When CdAsP in I212121, #24 is calculated with r²SCAN, the density ρ is 5.06 g/cc, the ΔE vs. competing phases is 30 meV per atom and the cohesive energy is 2.59 eV atom⁻¹.

We ran HSE06 on Sr3Mn2AlO9 in P-3m1, #164 and found that its calculated bandgap is 0.00 eV.

We ran HSE06 on SrCoPaO5 in C2/c, #15 and found that its calculated Eg (direct) is 3.08 eV and its calculated electronic band gap Eg with SOC included is 3.01 eV.

We ran HSE06 + SOC on electrons in Li(NH3)I in Cmc21, #36 and found that its thermopower S with 1e+18 carriers/cm³ at 900 K is -515 μV K⁻¹, its thermopower S with 1e+19 carriers/cm³ at 900 K is -319 μV K⁻¹ and its thermopower S with 1e+20 carriers/cm³ at 900 K is -141 μV K⁻¹.

We ran r²SCAN on RbK2NpF6 in P21/c and found that its Js is 0.22 T.

When LaZn2Ge2 in I4/mmm, #139 is calculated with r²SCAN, the formation enthalpy is -0.48 eV atom⁻¹.

We ran r²SCAN+rVV10 on Rb3AuH in P21/m, #11 and found that its cohesive energy is 1.84 eV atom⁻¹ and its density ρ is 3.28 g/cc.

We ran r²SCAN on Pd3Tl2Se2 in R-3m and found that its DOS at EF is 0.50 per eV per atom.

We ran r²SCAN on the (10-10) surface of Y3InN2 in P63/mmc, #194 and found that its E_vac − EF is 2.90 eV.

We ran r²SCAN on the (110) surface of Ni2Ru in Immm, #71 and found that its E_vac − EF is 5.06 eV.

We ran RPA@r²SCAN on CsAgTe in P-6m2 and found that its formation enthalpy is -0.80 eV atom⁻¹.

When Fe5Pt4Ni in P4/mmm, #123 (+1.5% uniaxial strain along [001], other dimensions held) is calculated with BEEF-vdW, the magnetic moment per atom is 1.62 μB per atom.

We ran r²SCAN on CaIr4Ge2 in P42/mnm, #136 and found that its 11 component of the elastic stiffness tensor in Voigt notation is 256 GPa, its 12 component of the elastic stiffness tensor in Voigt notation is 179 GPa, its 13 component of the elastic stiffness tensor in Voigt notation is 139 GPa, its 33 component of the elastic stiffness tensor in Voigt notation is 365 GPa, its 44 component of the elastic stiffness tensor in Voigt notation is 71.3 GPa and its 66 component of the elastic stiffness tensor in Voigt notation is 135 GPa.

When v_La× (site 1 of 3) in SrLa3Au4 in P4/mmm, #123 (32-atom cell, from the pure elements) is calculated with PBEsol, the ΔEf is 1.80 eV.

When Ti4Ge2N7 in R-3m, #166 is calculated with r²SCAN, for the best-conducting or the mean polarisation, the energy of the lowest-lying plasmon mode for the most conducting or the mean polarization is 1.85 eV.

We ran r²SCAN + SOC on RhSbP in P21/c, #14 and found that its spin splitting ΔEVB is 0.00 meV, its spin-splitting coefficient αVB is 0.00 eV Å, its conduction band spin-splitting energy is 0.00 meV and its conduction-band spin-splitting coefficient α is 0.00 eV Å.

When ZnPt3O6 in Cmmm, #65 is calculated with r²SCAN + SOC (remark: The undoped crystal's own electrons and holes change the coefficient by 10 μV/K or more up to 10¹⁹ per cm³ at 600 K and up to 10²⁰ at 900 K, and the second set's often at heavier doping and lower temperature too. Those values hang on the gap, and on giving electrons and holes the same relaxation time. r2SCAN usually makes a gap too narrow. HSE06 gives these bands a gap of 1.12 eV), the intrinsic carrier concentration ni at room temperature is 2.1e+16 cm^-3, the intrinsic carrier concentration ni at T = 600 K is 6.4e+18 cm^-3 and the intrinsic carrier concentration ni at T = 900 K is 4.9e+19 cm^-3.

When WZ AlAs is calculated with AM05, the electron effective mass m* is 0.30 m0. Measurements on AlAs (F-43m) find an electron mass of 0.35 m_e (density-of-states, approximate).

We ran r²SCAN+rVV10 on La3GeTe2 in C2/c and found that its formation enthalpy is -1.65 eV atom⁻¹.

We ran Meep, on r²SCAN on Sc4Zn3Al in R-3m, #166 and found that its extinction ratio of the wire grid at 193 nm is 19.7 dB and its 193 nm transmittance as a wire-grid polarizer is 37 %.

When TlHfPS5 in P-1, #2 is calculated with r²SCAN+rVV10 shifted to the HSE06 gap, the static index of refraction (electronic only) is 2.42, the electronic contribution to the dielectric constant is 5.87, the n at 589 nm is 2.57, the long-wavelength birefringence is 0.132, the double refraction for 589 nm light is 0.181 and the νd is 12.

When a film of RbPrSe2 (10-14) [R-3m] on AgScO2 (01-12) [R-3m] is calculated with r²SCAN+rVV10, the work of separation is 0.66 J/m², the shortest nearest-neighbor distance across the interface is 2.30 angstrom and the dipole-induced potential shift at the interface is -0.16 eV.

When LiCuSbO4 in Imma, #74 is calculated with r²SCAN+U, the magnetic moment per atom is 0.14 μB per atom.

We ran r²SCAN on Y4CoRh in C2/c, #15 and found that its mean Bader basin volume V_Bader of Y is 20.4 Å3, its mean Bader basin volume V_Bader of Co is 28.7 Å3 and its mean Bader basin volume V_Bader of Rh is 39.1 Å3.

We ran r²SCAN+rVV10 on palladium monosilicide (011) with a lanthanum (111) overlayer and found that its interface spacing is 1.88 angstrom.

We ran r²SCAN+rVV10 on Fdd2 PtF4(110) on P-6m2 GaSe(0001) and found that its work of separation is 0.350 J/m² and its shortest nearest-neighbor distance across the interface is 2.78 angstrom.

When V4Co4SiGe3 in P-43m, #215 (at 16 GPa) is calculated with GW (G₀W₀@PBEsol), the calculated bandgap is 1.03 eV.

When BaBi2SnS6 in R3, #146 is calculated with r²SCAN+rVV10, the 11 component of the elastic stiffness tensor in Voigt notation is 71.1 GPa, the 12 component of the elastic stiffness tensor in Voigt notation is 62.7 GPa, the 13 component of the elastic stiffness tensor in Voigt notation is 45.2 GPa, the 33 component of the elastic stiffness tensor in Voigt notation is 66.0 GPa, the 44 component of the elastic stiffness tensor in Voigt notation is 18.7 GPa and the 14 component of the elastic stiffness tensor in Voigt notation is -7.5 GPa.

When tantalum dioxide (100) [P42/mnm] deposited on lanthanum borate (100) [Pnma], coincidence cell 4 is calculated with r²SCAN+rVV10 with HSE06 band edges (remark: this method failed a lab check: a barrier's change between two metals on one substrate), the n-type barrier height is 2.22 eV and the p-type barrier height is 4.52 eV.

When In2SiS3 in P-1, #2 is calculated with r²SCAN+rVV10, the 45 component of the elastic stiffness tensor in Voigt notation is -0.2 GPa, the 46 component of the elastic stiffness tensor in Voigt notation is -0.4 GPa and the 56 component of the elastic stiffness tensor in Voigt notation is -0.2 GPa.

When LiMoO2(AsO4) in Pna21 is calculated with HSE06, the calculated Eg (direct) is 4.53 eV and the calculated electronic band gap Eg with SOC included is 4.39 eV.

When Li7Mn5O12 in P-1, #2 is calculated with HSE06, the magnitude of the largest Mn magnetic moment within atomic spheres is 3.29 μB.